a-HfO₂ with an Ir₃Ba overlayer
functional: r2SCAN
remark: a learned potential made the glass; this method failed a lab check: effective work function on HfO₂
effective metal work function: 3.773 eV

orthorhombic LiNO₃·3H₂O in Cmcm
functional: r2SCAN and r2SCAN+rVV10
remark: has imaginary modes
optical permittivity ε_opt: 2.19
refr. index: 1.48
double refraction: 0.157
reflectivity below the band gap: 0.037
electronic polarizability: 8.20 Å³ per formula unit
highest polar LO phonon frequency: 3719 1/cm
lab value: refractive index = 1.523 (single crystal, at 589 nm, greatest principal value)

monoclinic Br₅KMnSr in C2/c
functional: r2SCAN+U+rVV10
electron effective mass along b: 0.37 m₀
effective mass of conduction electrons along a direction inclined 11° to the reciprocal lattice vector a*: 0.38 m₀
me* (11° from [001]): 0.41 m₀

monoclinic HfSSe in C2/m, 2D slab, number of layers: 2
functional: rVV10
cleavage energy: 0.38 J/m^2

MgCdAt4 in P2221, 2 + 2 superlattice
functional: r2SCAN
electron band mass: 0.26 m₀

monoclinic Al₃AsInSb₃ in Cm
functional: PBEsol
bulk elastic modulus: 54 GPa

Fe2UO6 in P-31m, (11-20) surface
functional: r2SCAN
specific surface energy: 0.92 J/m^2

2H-Si, applied [1-100]–[0001] shear of +4.5%
functional: modified Tersoff (force field)
lowest zone-centre optic mode frequency (negative when imaginary): 170.0 1/cm

rhombohedral Co₃Mn₄ in R-3
functional: r2SCAN
average Bader charge of Mn: 0.37 e
average Bader charge of Co: -0.49 e

triclinic B₁₂H₁₂KNa in P1
functional: r2SCAN
average Bader charge of K: 0.89 e
average Bader charge of Na: 0.90 e
average Bader charge of B: 0.50 e
average Bader charge of H: -0.65 e

Aurivillius-phase SrBi2Ta2O9 in Cmc21, Bi vacancy, in the growth that favours it most
functional: r2SCAN with HSE06 band edges
remark: further charges may be stable
defect formation energy ΔHD,q (q = +2, EF = EV): 1.82 eV
defect formation energy ΔHD,q (q = +1, EF = EV): 2.94 eV
defect formation energy ΔHD,q (q = 0, EF = EV): 4.62 eV
defect formation energy ΔHD,q (q = -1, EF = EV): 6.43 eV
defect formation energy ΔHD,q (q = -3, EF = EV): 8.52 eV

trigonal ordered Ge₀.₂₅Si₀.₇₅O₂ in P3₂21, absolute temperature 300 K
functional: r2SCAN
frequency below which phonons contribute 50% of κL: 57 1/cm
frequency below which phonons contribute 90% of κL: 167 1/cm

orthorhombic CuRb₂S₄Ta in Fddd
functional: r2SCAN+rVV10 and r2SCAN
position of the strongest infrared absorption band: 409 1/cm
highest infrared intensity among the vibrational modes: 464 km/mol
infrared intensity sum: 1100 km/mol
highest polar LO phonon frequency: 435 1/cm

orthorhombic Rh₂Si in Pnma
functional: r2SCAN
bulk elastic modulus: 242 GPa

cubic AuBiMg in F-43m
functional: r2SCAN+rVV10
bulk elastic modulus: 73 GPa

SrHfPb2O6 in F-43m
functional: r2SCAN+rVV10
V/N: 14.4 Å^3/atom

tetragonal BaMg₂Zn₂ in I4/mmm
functional: r2SCAN
calculated Eg: 0.00 eV

orthorhombic Hg₂MgTe₃ in Imm2
functional: r2SCAN
remark: without LO-TO splitting
highest-frequency Γ mode without LO–TO splitting: 245 1/cm

tetragonal As₄La₂MgPd₃ in P-4m2
functional: r2SCAN
DOS at EF: 0.38 per eV per atom

trigonal BiI₆MnRb in P312
functional: r2SCAN+U+rVV10
heat of formation: -0.86 eV/atom

Co2Zn2Ge in P-3m1
functional: HSE06
lowest zone-centre optic mode frequency (negative when imaginary): 118.2 1/cm

Fe4Ni in R-3m
functional: r2SCAN+rVV10
net magnetic moment μ: 2.41 μ_B/atom
lab value: Fe0.8Ni0.2 (alloy): saturation moment per atom = 2.22 μB

tetragonal ordered Hf₀.₅Ti₀.₅N in P4/mmm
functional: r2SCAN
average vibrational frequency of the hafnium atoms: 153 1/cm
average vibrational frequency of the titanium atoms: 204 1/cm
average vibrational frequency of the nitrogen atoms: 508 1/cm

tetragonal MgRh₂Ta in I4/mmm
functional: PBEsol
lowest zone-centre optic mode frequency (negative when imaginary): 131.8 1/cm
phonon-limited in-plane resistivity ρab at room temperature: 53.29 uOhm cm
c-axis electron-phonon resistivity at room temperature: 7.941 uOhm cm
e-ph coupling constant: 0.266
electron mean free path λ (300 K): 10.36 nm